compound  symmetry  system  theory  remark  result  measured
C3H5N4NaO6  P21/c  -  r2SCAN+rVV10  -  stiffness coefficient c46 5.0 GPa  -
Sc6BiAs2Se3  C2/m  -  hybrid DFT (HSE06)  without LO-TO splitting  highest optical phonon frequency at Γ 296 cm⁻¹  -
Ag2PdSe2  Immm  -  DFT (r2SCAN)  -  atomic volume 20 Å³/atom  -
silver mercury indium telluride AgHg2InTe4  I-42m  (102) face  DFT (r2SCAN)  -  surface energy σ 0.2 J/m^2  -
hexagonal zinc selenide  -  lithium-on-zinc substitution  hybrid DFT (HSE06)  -  trap level Et − Ev (0/-1) 0.11 eV; trap depth Ec − Et (0/-1) 2.35 eV  ZnSe (F-43m): defect level above the valence band 114 meV (for Li, acceptor, cation site), defect level above the valence band 114 meV (for Li, acceptor)
intermetallic AgAu5Ga  P4/mmm  -  DFT (r2SCAN)  -  formation energy from the elements -0.1 eV per atom  -
strontium zinc phosphide SrZn2P2  P-3m1  at 12 GPa  vdW-DF-C09  doubtful  average electron effective mass 0.34 m₀  -
HfO2/largely disordered Al3Ni interface, interfacial oxygen 2 nm⁻²  -  -  DFT (r2SCAN)  a learned potential made the glass; this method failed its lab check  effective work function (EWF) 3.374 eV  -